{"formula": "CdHg₄Se₅", "sg": "Imm2", "xc": "DFT (r2SCAN)", "remark": "doubtful", "mean lattice thermal conductivity at 300 K [W/(m K)]": 0.543, "mean lattice thermal conductivity at 300 K with a single isotope of each element [W/(m K)]": 0.544}
{"formula": "PtAg₄Au₇", "sg": "P1̄", "xc": "DFT (r2SCAN)", "plasma frequency [eV]": 6.43, "rms Fermi velocity [×10⁵ m/s]": 10.6, "resistivity times mean free path [×10⁻¹⁶ Ω m²]": 13.2, "lowest plasma frequency [eV]": 6.07, "highest plasma frequency [eV]": 6.83, "resistivity times mean free path along best axis [×10⁻¹⁶ Ω m²]": 11.8}
{"formula": "C₈H₁₆Ba₂O₁₄", "sg": "P1̄", "xc": "r2SCAN+rVV10 shifted to the HSE06 gap", "refractive index at long wavelengths": 1.60, "electronic permittivity": 2.56, "refractive index at 589 nm": 1.61, "birefringence at long wavelengths": 0.124, "birefringence at 589 nm": 0.131, "Abbe number": 63}
{"formula": "monoclinic AlNbO₄", "case": "Tb incorporated on the Nb sublattice", "xc": "hybrid DFT (HSE06)", "remark": "4f levels left out", "transition level above valence band (0/-1) [eV]": 2.50, "transition level below conduction band (0/-1) [eV]": 2.17, "transition level above valence band (-1/-2) [eV]": 2.61, "transition level below conduction band (-1/-2) [eV]": 2.06}
{"formula": "InSnSb", "sg": "R3m", "xc": "r2SCAN+rVV10", "interband ε2 (0.5 eV)": 64, "interband ε2 (0.75 eV)": 68, "interband ε2 (1 eV)": 84, "interband ε2 (1.25 eV)": 67, "interband ε2 (1.5 eV)": 47, "interband ε2 (2 eV)": 29}
{"formula": "Ba₃Fe₂PdO₉", "sg": "P3̄m1", "xc": "r2SCAN+U", "electrons per atom (filled shells, O 2p)": 5.1, "band centre from the Fermi level (filled shells, O 2p) [eV]": -2.09}
{"formula": "MoSi₂(001)/Cu(100) interface", "xc": "r2SCAN+rVV10", "work of separation [J/m²]": 3.44, "shortest distance across [Å]": 2.26, "contact potential [eV]": -0.07}
{"formula": "CdIn₂I₂Cl₂", "sg": "C2/m", "xc": "r2SCAN+rVV10", "formation energy [eV per atom]": -0.87}
{"formula": "ScCo₆Ga₆", "sg": "Immm", "xc": "DFT (r2SCAN)", "mean Bader charge (Sc) [e]": 1.57, "mean Bader charge (Co) [e]": -0.23, "mean Bader charge (Ga) [e]": -0.04}
{"formula": "TlCdTeBr", "sg": "P3m1", "xc": "DFT (r2SCAN)", "r2SCAN gap without the coupling [eV]": 1.96}
{"formula": "Ti₅W", "sg": "P6/mmm", "xc": "MACE-MPA-0 (machine-learned potential)", "volume [Å³ per atom]": 16.4}
{"formula": "Ca₅Y₃Mn₃Ti₅O₂₄", "sg": "P1", "xc": "DFT (r2SCAN)", "density [g/cm³]": 4.66, "energy above competing phases [meV/atom]": 13, "cohesive energy [eV/atom]": 6.38}